Computed values

r²SCAN+rVV10 run on tetragonal In₂BiSe₄ (No. 126) finished: rms displacement along one axis at 298 K (Bi) = 0.125 Å, rms displacement along one axis at 298 K (In) = 0.132 Å, rms displacement along one axis at 298 K (Se) = 0.126 Å
DFT (r2SCAN) run on orthorhombic Zn₄Pt₄La₃ (No. 71) finished: rms displacement along one axis at 298 K (La) = 0.101 Å, rms displacement along one axis at 298 K (Pt) = 0.101 Å, rms displacement along one axis at 298 K (Zn) = 0.111 Å
DFT (r2SCAN) run on ScRhTe (F-43m) finished: rms displacement along one axis at 298 K (Sc) = 0.075 Å, rms displacement along one axis at 298 K (Rh) = 0.075 Å, rms displacement along one axis at 298 K (Te) = 0.069 Å
DFT (r2SCAN) run on orthorhombic Ni₄TbSi (No. 65) finished: rms displacement along one axis at 298 K (Tb) = 0.075 Å, rms displacement along one axis at 298 K (Ni) = 0.073 Å, rms displacement along one axis at 298 K (Si) = 0.070 Å
r²SCAN+U run on monoclinic CuCrP₂O₈ (No. 11) finished: rms displacement along one axis at 298 K (Cu) = 0.070 Å, rms displacement along one axis at 298 K (Cr) = 0.063 Å, rms displacement along one axis at 298 K (P) = 0.063 Å, rms displacement along one axis at 298 K (O) = 0.080 Å